ZrO2, He interstitial migration, monoclinic, q=0 by CCSD(T) embedded in RPA+ (remark: this method missed its lab check) => migration barrier (within the (1 0 0) plane) 1.65 eV
BeO (space group P63mc, No. 186), He interstitial migration, wurtzite, q=0 by r2SCAN => migration barrier (along [0 0 1]) 1.85 eV, upper bound on the migration barrier (in all three dimensions) 2.03 eV